Computed values

Within HISS, MgZn3Se4 in P-43m, no. 215 is found to have a calculated Eg^dir of 3.089 eV, a hole effective mass mh* harmonically averaged over directions of 0.351 m₀, a Voigt–Reuss–Hill shear modulus of 27.03 GPa, a polycrystalline Young's modulus (Hill) of 70.94 GPa, an elastic stiffness constant C11 of 85.54 GPa and an elastic stiffness constant C12 of 51.64 GPa.
Within r2SCAN, aluminium niobate in P2/c, no. 13 ((100) biaxial strain, ε = +1%) is found to have a mean atomic volume of 10.1 Å3/atom.
CaAu2Ge in Cmcm, no. 63 was studied in r2SCAN, where its Au–Ge nearest-neighbor distance equals 2.59 Å and its Ca–Ge nearest-neighbor distance equals 3.00 Å.
Ca7V3N9 in P21/m, no. 11 was studied in r2SCAN, where its E_above_hull equals 28 meV per atom, its E_coh per atom equals 5.10 eV/atom and its density ρ equals 3.46 g cm⁻³.
Ti3Se in Cmcm, no. 63 was studied in r2SCAN, where its ωp equals 2.3 eV, its Fermi-surface rms of the electron group velocity equals 0.22 ×10⁶ m/s, its DOS at EF summed over both spin channels equals 0.69 per eV per atom, its electron–phonon mass-enhancement parameter λ equals 0.46, its λtr equals 0.45 and its phonon energy at which the cumulative transport electron-phonon coupling reaches half its total equals 22 meV.
Within HSE06, ZrSnO4 in P2/c, no. 13 is found to have a calculated direct band gap of 5.40 eV.
crystalline NbZrN2 on amorphous HfO2 was studied in r2SCAN (remark: a learned potential made the glass; this method failed its lab check), where its metal gate effective work function equals 3.405 eV.
Within PBEsol, Nb2CuCS2 in P3m1, no. 156 ((11-20) biaxial strain, ε = -0.5%) is found to have a density of states within about 0.2 eV of the Fermi energy of 0.276 states/eV per atom, an E(ε) − E(0) of 0.756 meV per atom and an average in-plane normal stress (+ tensile, − compressive) of -1.703 GPa.
Within r2SCAN, La2AgO2 in I4/mmm is found to have a reflectance at 450 nm of 25 %, a reflectance at 550 nm of 22 %, a reflectance at 633 nm of 24 % and a reflectance at 650 nm of 23 %.
In on Sn's site in Ba2Sn in Pnma (in the growth that favours it most) was studied in r²SCAN with HSE06 band edges, where its defect formation energy at mid-gap equals 0.21 eV.
Mg2HfPd8 in C2/m, no. 12 was studied in r2SCAN, where its reflectance at 450 nm equals 56 %, its reflectance at 550 nm equals 56 %, its reflectance at 633 nm equals 57 % and its reflectance at 650 nm equals 57 %.
La3FeO6 in Cmc21, no. 36 (absolute temperature 600 K) was studied in r²SCAN+U, where its lattice contribution to the thermal conductivity equals 1.8 W/mK, its lattice contribution to thermal conductivity in the isotopically pure limit equals 1.8 W/mK, its κ_lat (grain size 100 nm) equals 1.5 W/mK, its thermal diffusivity due to phonons equals 0.73 mm²/s, its heat capacity at constant volume (Cv) equals 2.48 MJ/(m³ K) and its mode-heat-capacity-weighted average anharmonic linewidth as a percentage of frequency equals 5.7.
Within r2SCAN, Sr2Ag2IrO6 in C2/m is found to have an avg. Bader charge (Ag) of 0.55 e, an avg. Bader charge (Sr) of 1.63 e, an avg. Bader charge (Ir) of 2.23 e and an avg. Bader charge (O) of -1.10 e.
the Mg(10-10)/ZnO(10-10) interface was studied in r²SCAN+rVV10, where its shortest nearest-neighbour distance across the interface equals 1.93 Å and its interface dipole barrier equals -1.09 eV.
ScZrZn in I4mm, no. 107 was studied in r2SCAN, where its bare conduction-electron plasma energy Ep equals 2.96 eV, its smallest eigenvalue of the unscreened plasma frequency tensor equals 1.94 eV, its position of the lowest plasmon resonance equals 14.42 eV, its fraction of incident sunlight absorbed by an opaque specimen equals 42 %, its VLT (10 nm film) equals 23 % and its hyperbolic window width equals 0.00 eV.
Within PBEsol, AgCu5 in P-62m (remark: without LO-TO splitting) is found to have an ω_max(Γ) of 240 cm⁻¹.
Y6Pd5Cu in Cmmm was studied in r2SCAN, where its hyperbolic window width equals 0.00 eV and its ⟨ε2^inter⟩ (800–2500 nm) equals 10.
Li3Ce2ThSe6 in C2/m, no. 12 was studied in HSE06, where its calculated E_gap equals 0.00 eV.
Within PBEsol, Mg4SSeTe2 in P-4m2, no. 115 is found to have a density ρ of 3.375 g cm⁻³, a mean distance to the closest neighbouring atom of 2.599 Å, a lattice constant a of 4.340 Å, a lattice constant c of 12.11 Å and a mean bond length between the Mg site and its 4 nearest neighbours of 2.650 Å.
Within r²SCAN+rVV10 and r²SCAN, Ba2MgBi2 in Cmc21, no. 36 is found to have an average ħω_LO of 16 meV.
Within r²SCAN shifted to the HSE06 gap, CaCd2ZnO4 in P2/m, no. 10 is found to have a real part of the refractive index at 589 nm with the electric field 11° off the a axis of 2.21, a refractive index nb at 589 nm of 2.23 and a refractive index at 30° from [001] at a wavelength of 589 nm of 2.23.
Within r2SCAN, Mn3Ir5 in Cmmm, no. 65 is found to have a Mn 3d electron count per atom (filled states) of 5.6, a mean energy of the filled manganese 3d states measured from the Fermi level of -3.13 eV, an Ir 5d electron count per atom (filled states) of 7.9 and a mean energy of the filled iridium 5d states measured from the Fermi level of -3.58 eV.
Within r2SCAN, CaLaCoNbO6 in Pc, no. 7 is found to have a density ρ of 5.75 g cm⁻³, an energy above the convex hull of competing phases of 12 meV per atom and an E_coh per atom of 6.36 eV/atom.
Within r²SCAN+rVV10, Ga4SnSb2Te in I-42m, no. 121 (absolute temperature 300 K) is found to have a phonon frequency below which 50% of the heat is carried for a grain size of 100 nm of 59 cm⁻¹ and a phonon frequency below which 90% of the heat is carried for a grain size of 100 nm of 104 cm⁻¹.